O4 Pd1 Te1 (space group Pbcn) / r2SCAN / unit cell volume (24 atoms) 288.5 Å³
NiAs-type VS (space group P63/mmc) / MACE-MPA-0 (machine-learned potential) / volume of the conventional unit cell 52.96 Å³ / number of atoms in the cell 4
Ba1 Cu2 Rh1 (space group R3m) / PBEsol / cell volume V (hexagonal axes, 12 atoms) 253.5 Å³
Cs2LiTe3 (space group Cmcm) / PET-OMat-S (machine-learned potential) / conventional cell volume 1156 Å³ / number of atoms in the cell 24
Ba3Zr2TiO9 (space group P-3m1) / r2SCAN / cell volume 211.5 Å³ / number of atoms in the cell 15 / volume per atom 14.10 Å³
Ba1 Br2 F1 (space group C2/m) / r²SCAN+rVV10 / cell volume V 439.5 Å³ / number of formula units Z 4
In4SbAs3 (space group P-43m) / PET-MAD-S 1.6 (machine-learned potential) / cell volume V 239.7 Å³ / number of atoms in the cell 8 / volume per atom 29.97 Å³
Au1 O2 Y1 (space group P63/mmc) / PBEsol / conventional cell volume 129.3 Å³ / number of formula units Z 2
Cs2 Se3 (space group Cmc21) / PBE / unit cell volume 809.0 Å³ / number of formula units Z 4 / volume per atom 40.45 Å³
NbBi6O12 (space group R-3) / vdW-DF2 / unit-cell volume (hexagonal axes) 943.1 Å³ / number of atoms in the cell 57
ZrTiAu2Al2 (space group C2/m) / HSE06 / volume of the unit cell 207.2 Å³ / number of formula units Z 2
monoclinic Cu2SiS3 (space group Cc) / r2SCAN / volume of the conventional unit cell (Z = 4) 418.1 Å³ / volume per atom 17.42 Å³
MoI3 (molybdenum(III) iodide) (space group P63/mcm) / r²SCAN+U+rVV10 / cell volume 300.1 Å³ / number of formula units Z 2
PdPt3Hg4 (space group P4/mmm) / PBEsol / unit-cell volume 136.7 Å³ / number of formula units Z 1
Ge1 Si1 Ti1 (space group C2/c) / PBE / unit cell volume 181.7 Å³ / number of atoms in the cell 12
V (space group Im-3m) / PBEsol / unit cell volume (2 atoms) 25.92 Å³
Pb5 Se6 Sn1 (space group P-3m1) / GFN1-xTB (tight binding) / volume of the conventional unit cell 303.7 Å³ / number of formula units Z 1 / volume per atom 25.31 Å³
Ga1 Pt2 Zn2 (space group P-3m1) / SevenNet-0 (machine-learned potential) / volume of the unit cell (5 atoms) 83.55 Å³
Mo1 O6 Te1 (space group P4/mmm) / PBEsol / unit-cell volume (Z = 1) 109.4 Å³ / volume per atom 13.67 Å³
Ga2 Hf1 Ru4 Sc5 (space group I4/mmm) / PBEsol / volume of the conventional unit cell 402.0 Å³ / number of formula units Z 2 / volume per atom 16.75 Å³
Pt3 Zr5 (space group P-4m2) / r2SCAN / volume of the unit cell 152.7 Å³ / number of formula units Z 1
As3 Sb1 Sc4 (space group Cmmm) / PBEsol / conventional cell volume 335.8 Å³ / number of formula units Z 2
UFeNiRh4 (space group P4/mmm) / PBE / unit cell volume (Z = 1) 109.3 Å³ / volume per atom 15.61 Å³
Al1 As1 B2 P1 Sb1 (space group Cm) / HSE06 / cell volume (Z = 4) 416.8 Å³
Al4 B1 In1 N6 (space group P3m1) / LDA / unit cell volume 123.3 Å³ / number of formula units Z 1 / volume per atom 10.28 Å³
Li1 N1 O2 W1 (space group Cc) / r²SCAN+rVV10 / unit cell volume (20 atoms) 208.4 Å³
Be2 Mg1 N2 (space group P-3m1) / r²SCAN+rVV10 / volume of the conventional unit cell 37.70 Å³ / number of formula units Z 1
K1 Li1 Pb2 S3 (space group Cm) / PET-MAD-S 1.6 (machine-learned potential) / cell volume V (14 atoms) 439.2 Å³
ordered In0.5Ga0.5Bi (space group Pmm2) / PBEsol / cell volume (4 atoms) 107.4 Å³
Hf1 Pd1 Zn2 (space group F-43m) / TM / volume of the conventional unit cell 247.7 Å³ / number of atoms in the cell 16
Cd1 Se1 Te1 Zn1 (space group R3m) / Stillinger-Weber (force field) / cell volume V (hexagonal axes) 336.8 Å³ / number of formula units Z 3
AlB2-type yttrium disilicide / PBEsol / volume of the unit cell (3 atoms) 55.83 Å³